Calculated properties

Q: What does r2SCAN+U give for the rubidium lithium molybdenum fluoride Rb2LiMoF6 [No. 225]?
A: The volume of the conventional unit cell is 580.4 Å³ and the number of atoms in the cell is 40.

Q: What does r2SCAN+rVV10 give for SnBrF [No. 4]?
A: The volume of the conventional unit cell (6 atoms) is 139.0 Å³ and the volume per atom is 23.16 Å³.

Q: What does PET-OMat-S (machine-learned potential) give for Pb6SSe5 [No. 12]?
A: The volume of the conventional unit cell is 708.7 Å³ and the number of atoms in the cell is 24.

Task: estimate the r2SCAN+U result for the cesium plutonium iodide Cs2PuI6 [No. 225].
Answer: volume of the conventional unit cell (Z = 4) 1736 Å³ and volume per atom 48.22 Å³

Q: What does DFT-LDA give for L10 NiFe [P4/mmm]?
A: The volume of the conventional unit cell (Z = 1) is 20.64 Å³.

Q: What does r2SCAN meta-GGA give for the lead niobium oxide PbNb2O6 [No. 162]?
A: The volume of the conventional unit cell is 130.3 Å³, the number of atoms in the cell is 9 and the volume per atom is 14.47 Å³.

Q: What does r2SCAN meta-GGA give for VGe2 [P6222]?
A: The volume of the conventional unit cell is 130.0 Å³ and the number of atoms in the cell is 9.

Task: estimate the DFT-LDA result for Rb2TiF4Cl2 [No. 12].
Answer: volume of the conventional unit cell (18 atoms) 341.5 Å³

Task: estimate the TM result for the titanium niobium lead arsenide TiNbPb2As2 [No. 99].
Answer: volume of the conventional unit cell 125.6 Å³ and number of atoms in the cell 6

Q: What does r2SCAN meta-GGA give for the niobium iron boride NbFeB [No. 189]?
A: The volume of the conventional unit cell is 99.99 Å³ and the number of formula units Z is 3.

Q: What does MS0 give for HfTiSn2C4 [P3m1]?
A: The volume of the conventional unit cell is 123.2 Å³ and the number of formula units Z is 1.

Q: What does r2SCAN+rVV10 give for LaGeBi [No. 63]?
A: The volume of the conventional unit cell (12 atoms) is 339.8 Å³.

Task: estimate the r2SCAN meta-GGA result for the scandium rhodium oxide ScRhO3 [No. 155].
Answer: volume of the conventional unit cell (hexagonal axes, 30 atoms) 333.0 Å³

Q: What does r2SCAN+rVV10 give for MgFe(OH)4 [No. 164]?
A: The volume of the conventional unit cell (10 atoms) is 79.60 Å³ and the volume per atom is 7.960 Å³.

Task: estimate the MACE-MPA-0+D3(BJ) (machine-learned potential) result for CuAu-ordered InGaSb2 [No. 115].
Answer: volume of the conventional unit cell 126.5 Å³ and number of atoms in the cell 4

Task: estimate the non-SCC DFTB (tight binding) result for high quartz (SiO2).
Answer: volume of the conventional unit cell 117.2 Å³ and number of formula units Z 3

Q: What does HSE06 hybrid DFT give for Cu3Hg2Ga3Ge4Te16 [No. 3]?
A: The volume of the conventional unit cell is 861.0 Å³ and the number of atoms in the cell is 28.

Q: What does r2SCAN meta-GGA give for the titanium osmium germanide TiOs2Ge [No. 225]?
A: The volume of the conventional unit cell (16 atoms) is 225.2 Å³.

Q: What does HSE06 hybrid DFT give for the indium gallium aluminum phosphide In3Ga2Al2P7 [No. 160]?
A: The volume of the conventional unit cell (hexagonal axes, 42 atoms) is 950.2 Å³.

Task: estimate the r2SCAN meta-GGA result for the strontium cobalt nitride SrCoN [No. 131].
Answer: volume of the conventional unit cell 101.3 Å³, number of formula units Z 2 and volume per atom 16.89 Å³

Q: What does DFT (PBE) give for L10 AuAg [No. 123]?
A: The volume of the conventional unit cell is 35.62 Å³ and the number of formula units Z is 1.

Task: estimate the r2SCAN meta-GGA result for CePd2Al3In5 [Cm].
Answer: volume of the conventional unit cell (22 atoms) 464.0 Å³

Q: What does TM give for Pb5HgS3Te3 [No. 156]?
A: The volume of the conventional unit cell (12 atoms) is 344.9 Å³.

Task: estimate the DFT (PBEsol) result for the lithium rhodium selenide LiRhSe2 [No. 164].
Answer: volume of the conventional unit cell 70.00 Å³ and number of atoms in the cell 4